DFT results

Formula & Space group & System & Functional & Result \\
\hline
Au3AgIn & P3m1 & (11-20) surface, 4.6 Å film & MACE-MPA-0 (machine-learned potential) & surface formation energy 0.59 J/m2 \\
MgOsSi & Fdd2 & - & r2SCAN meta-GGA & density ρ 9.63 g/cm³; crystal binding energy relative to isolated atoms 4.96 eV atom⁻¹ \\
Li6NBr3 & R-3 & - & HSE06+D3 & ΔE$_f$ -1.23 eV atom⁻¹ \\
NaCl-type YS & - & - & DFT (PBE) & near-Fermi-level density of states (DOS, window half-width ≈ 0.4 eV) 0.417 states/eV per atom \\
PdTlPb$_6$ intermetallic & I4/m & - & r2SCAN meta-GGA & decomposition energy ΔE$_d$ (compound minus competing phases) 25 meV/atom \\
cesium copper tin sulfide (Cs$_2$Cu$_2$SnS$_4$) & Ibam & - & r2SCAN meta-GGA & theoretical E$_g$ 1.46 eV \\
TiWN & P3m1 & - & r2SCAN meta-GGA & ⟨ρλ⟩ (orientational average) 9.893 10⁻¹⁶ Ω m²; ρλ figure of merit for basal-plane transport 10.34 10⁻¹⁶ Ω m²; out-of-plane (c-axis) ρλ product 9.113 10⁻¹⁶ Ω m²; Poisson's ratio from the Hill-averaged bulk and shear moduli 0.283; aggregate compressional wave velocity V$_P$ 6.412 km s⁻¹; polycrystalline shear wave velocity 3.525 km s⁻¹ \\
L12 PdCu$_3$ & Pm$\bar{3}$m & +1.6% biaxial strain in the (001) plane & DFT (PBEsol) & near-Fermi-level density of states (DOS, window half-width ≈ 0.2 eV) 0.375 states/eV per atom; direction-averaged Drude plasma frequency 6.952 eV; intraband plasma frequency ω$_p$ (E ∥ ab) 6.865 eV; c-axis unscreened plasma energy 7.123 eV; ⟨ρλ⟩ (orientational average) 8.297 10⁻¹⁶ Ω m²; ρλ figure of merit for basal-plane transport 8.454 10⁻¹⁶ Ω m² \\
AlWCAs & P3m1 & - & DFT (PBEsol) & ⟨ρλ⟩ (orientational average) 8.296 10⁻¹⁶ Ω m²; ρλ figure of merit for basal-plane transport 12.84 10⁻¹⁶ Ω m²; out-of-plane (c-axis) ρλ product 4.859 10⁻¹⁶ Ω m²; Poisson's ratio from the Hill-averaged bulk and shear moduli 0.366; aggregate compressional wave velocity V$_P$ 5.111 km s⁻¹; polycrystalline shear wave velocity 2.349 km s⁻¹ \\
Li$_2$CdGeO$_4$ & I$\bar{4}$2m & - & G0W0 with spin-orbit coupling & theoretical E$_g$ 4.72 eV \\
Ag & Fm$\bar{3}$m & - & DFT (PBE) & near-Fermi-level density of states (DOS, window half-width ≈ 0.4 eV) 0.276 states/eV per atom \\
MgPdSn & Pnma & - & r2SCAN meta-GGA & density ρ 6.64 g/cm³; decomposition energy ΔE$_d$ (compound minus competing phases) 29 meV/atom; crystal binding energy relative to isolated atoms 3.54 eV atom⁻¹; DOS at E$_F$ 0.38 per eV per atom \\
molybdenum hafnium carbide (MoHfC$_2$) & P$\bar{3}$m1 & - & DFT (PBEsol) & atomic volume 11.6 Å³ per atom \\
InAl2N3 & P3m1 & on the lattice of GaAl2N3 & PBE0 & theoretical minimum direct band gap 3.481 eV \\
BaPb$_3$ intermetallic & Pm$\bar{3}$m & - & r2SCAN+rVV10 & net magnetization 0.00 Bohr magnetons per atom \\
barium iron niobium oxide (Ba$_3$FeNbO$_7$) & I4mm & - & r2SCAN meta-GGA & density ρ 6.17 g/cm³; decomposition energy ΔE$_d$ (compound minus competing phases) 0 meV/atom; crystal binding energy relative to isolated atoms 5.94 eV atom⁻¹ \\
lithium nickel silicide (Li$_3$Ni$_2$Si$_3$) & Pn$\bar{3}$m & - & DFT (PBE) & atomic volume 11.5 Å³ per atom \\
ordered Ga$_{0.5}$Al$_{0.5}$N & P4/mmm & +1.2% biaxial strain in the (001) plane & DFT (PBEsol) & atomic volume 9.0 Å³ per atom \\
lead indium chloride (PbInCl$_7$) & C2/m & (001) facet & r2SCAN+rVV10 & surface formation energy 0.09 J/m2 \\
thallium gold sulfide (TlAuS) & Cmcm & - & vdW-DF-cx & ΔE$_f$ -0.20 eV atom⁻¹ \\
LiHB$_2$O$_4$ & P1 & - & r2SCANh & theoretical E$_g$ 7.24 eV \\
rock-salt LuS & - & - & DFT (PBEsol) & electrical resistivity at 300 K 19.6 micro-ohm cm \\
GdThPd$_2$ intermetallic & Amm2 & - & r2SCAN meta-GGA & density ρ 10.55 g/cm³; decomposition energy ΔE$_d$ (compound minus competing phases) -13 meV/atom; crystal binding energy relative to isolated atoms 5.36 eV atom⁻¹; DOS at E$_F$ 0.72 per eV per atom \\
Cd2STe & P-4m2 & +1.5% biaxial strain in the (001) plane, other dimensions held & Stillinger-Weber (force field) & strain energy per atom 4.315 meV/atom; mean biaxial stress (tension positive) 1.555 GPa \\
K$_2$Ni(CO$_3$)$_2$ & R$\bar{3}$m & - & r2SCAN+rVV10 & density ρ 3.36 g/cm³; decomposition energy ΔE$_d$ (compound minus competing phases) 26 meV/atom; crystal binding energy relative to isolated atoms 5.27 eV atom⁻¹ \\
BaZnSn2 & P4/nmm & - & r2SCAN meta-GGA & density ρ 5.95 g/cm³; decomposition energy ΔE$_d$ (compound minus competing phases) 176 meV/atom; crystal binding energy relative to isolated atoms 2.88 eV atom⁻¹; DOS at E$_F$ 0.59 per eV per atom \\
barium palladium phosphide (BaPdP) & P$\bar{6}$m2 & - & r2SCAN, from the Fermi surface & ⟨ħω_p⟩ 4.48 eV \\
yttrium iodide (YI$_3$) & Cmcm & - & r2SCAN+rVV10 & G 10.5 GPa; E-modulus 26.9 GPa \\
LaSbO$_4$ & P2/c & - & r2SCAN meta-GGA & theoretical E$_g$ 3.12 eV \\
GaAl3N4 & P-4m2 & - & DFT (PBEsol) & C$_{33}$ 278.8 GPa; C$_{44}$ 171.4 GPa; Poisson's ratio from the Hill-averaged bulk and shear moduli 0.257; H$_V$ (empirical estimate) 17.43 GPa; aggregate compressional wave velocity V$_P$ 9.375 km s⁻¹; polycrystalline shear wave velocity 5.365 km s⁻¹ \\
Os$_4$Al$_{13}$ intermetallic & C2/m & - & r2SCAN meta-GGA & ΔE$_f$ -0.50 eV atom⁻¹ \\
MgAl2O4 & R3m & -0.5% biaxial strain in the (0001) plane & DFT (PBE) & direction-averaged hole mass m$_h$ (harmonic mean) 1.762 mₑ; strain energy per atom 0.740 meV/atom; mean biaxial stress (tension positive) -2.142 GPa \\